r2SCAN+U gives LiTl2MoF6 (Fm-3m) a total magnetic moment per atom of 0.30 Bohr magnetons per atom.

DFT (r2SCAN) predicts that tetragonal PtTh3H4O4 (P4/mmm, #123) (remark: the magnetic order is undecided) has a total magnetic moment per atom of 0.07 Bohr magnetons per atom.

r2SCAN+rVV10 predicts that RbNaPuBr6 (P-31c) has a total magnetic moment per atom of 0.44 Bohr magnetons per atom.

DFT (r2SCAN) gives hexagonal NbCoRu (P6_3/mmc, #194) a total magnetic moment per atom of 0.00 Bohr magnetons per atom.

r2SCAN+rVV10 gives rhombohedral CaYNi2 (R3m, #160) a total magnetic moment per atom of 0.14 Bohr magnetons per atom.

r2SCAN+rVV10 gives RbK2InAs2 (Pbcm) a total magnetic moment per atom of 0.00 Bohr magnetons per atom.

DFT (r2SCAN) gives Mg7Cd2Fe21O39N (Cm) a total magnetic moment per atom of 1.07 Bohr magnetons per atom.

DFT (r2SCAN) predicts that cubic CrMnIrGe (F-43m, #216) has a total magnetic moment per atom of 0.42 Bohr magnetons per atom.

DFT (r2SCAN) predicts that triclinic CuAuF5 (P-1, #2) has a total magnetic moment per atom of 0.00 Bohr magnetons per atom.

r2SCAN+rVV10 gives C18H26CuN4O4S2 (P-1) a total magnetic moment per atom of 0.02 Bohr magnetons per atom.

DFT (r2SCAN) gives hexagonal Y2PtAs2 (P6_3mc, #186) a total magnetic moment per atom of 0.00 Bohr magnetons per atom.

hybrid DFT (HSE06) predicts that La3Sb5O12 (I-43m) has a total magnetic moment per atom of 0.00 Bohr magnetons per atom.

PBEsol+SOC gives tetragonal CrAl3 (I4/mmm, #139) a total magnetic moment per atom of 0.00 Bohr magnetons per atom.

r2SCAN+U+rVV10 predicts that monoclinic MnH2I2 (C2/m, #12) has a total magnetic moment per atom of 1.00 Bohr magnetons per atom.

DFT (r2SCAN) predicts that rhombohedral Th2MoOs3 (R-3m, #166) has a total magnetic moment per atom of 0.00 Bohr magnetons per atom.

DFT (r2SCAN) gives tetragonal RbMnRhAs2 (I-4m2, #119) a total magnetic moment per atom of 0.00 Bohr magnetons per atom.

DFT (r2SCAN) gives Y3Hf2N4 (C2/m) a total magnetic moment per atom of 0.00 Bohr magnetons per atom.

DFT (r2SCAN) predicts that orthorhombic Ca2BN2Cl (Pnma, #62) has a total magnetic moment per atom of 0.00 Bohr magnetons per atom.

r2SCAN+rVV10 gives cubic Sc2OsPd (Fm-3m, #225) a total magnetic moment per atom of 0.00 Bohr magnetons per atom.

DFT (r2SCAN) predicts that rosiaite-type CaSb2O6 has a total magnetic moment per atom of 0.00 Bohr magnetons per atom.

r2SCAN+U gives monoclinic Ca3UTi4O12 (Pm, #6) a total magnetic moment per atom of 0.20 Bohr magnetons per atom.

DFT (r2SCAN) predicts that triclinic Cd4SnGe3N8 (P1, #1) has a total magnetic moment per atom of 0.00 Bohr magnetons per atom.

AM05 gives cubic W3Fe (Fm-3m, #225) (remark: not the ground state) a total magnetic moment per atom of 0.46 Bohr magnetons per atom.

PBEsol+SOC gives tetragonal MnPd9Au2 (P4/mmm, #123) a total magnetic moment per atom of 0.43 Bohr magnetons per atom.